PBE run on CeRu4P12 [Im-3] finished: spin magnetic moment μS on the cerium atom = 0.00 μB